First-principles data

formula, space group, functional, remark, result
Co3 Ni3 Pt2, P4mm, LDA, doubtful; another spin order may be lower, total magnetic moment per formula unit 7.82 μB
VTaO4, P21/c, r2SCAN, other calculations of this phase find no net moment, total spin moment 2.00 μB/formula unit
Tb1 Tl9, Cmmm, r2SCAN, 4f moments left out, magnetic moment 0.00 μB per formula unit
B2 Co1 Pd5 Tl2, P4/mbm, PBE, -, magnetic moment 0.00 μB/formula unit
Pd2 Si2 Tm1, I4/mmm, BEEF-vdW, other calculations of this phase find no net moment, total magnetic moment per formula unit 1.34 μB
Au9 Ca1 Pt1 Y4, I4mm, r2SCAN, -, magnetic moment per formula unit 0.00 μB
Au1 Hf1 Rh2, P4/mmm, r2SCAN, -, net magnetic moment 0.42 μB/formula unit
YAu3, I4/mmm, r2SCAN, -, magnetic moment per formula unit 0.00 μB